## MgZn2N2 (P-3m1)
r²SCAN results
volume of the unit cell (Z = 1): 54.50 Å³

## SnSiO4 (P21/c)
PBEsol results
unit cell volume: 118.2 Å³
number of formula units Z: 2

## La6Al2O (Fm-3m)
r²SCAN results
unit cell volume (Z = 4): 1034 Å³

## NaCrTiO4 (P2/m)
LDA results
conventional cell volume: 77.91 Å³
number of formula units Z: 1
volume per atom: 11.13 Å³

## CaPdGa2Ge (I4mm)
optB88-vdW results
unit cell volume (Z = 2): 202.1 Å³

## InRhVO6 (P-1)
r²SCAN results
unit cell volume (Z = 8): 869.8 Å³
volume per atom: 12.08 Å³

## CaGa2Ge2 (P-3m1)
r²SCAN results
conventional cell volume: 108.2 Å³
number of atoms in the cell: 5

## TaW3S5Te3 (Pm)
rev-vdW-DF2 results
cell volume: 252.2 Å³
number of atoms in the cell: 12
volume per atom: 21.02 Å³